SrCaY4O8 (space group F-43m), -1.6% biaxial strain in the (001) plane by DFT-r2SCAN => calculated smallest direct gap 4.815 eV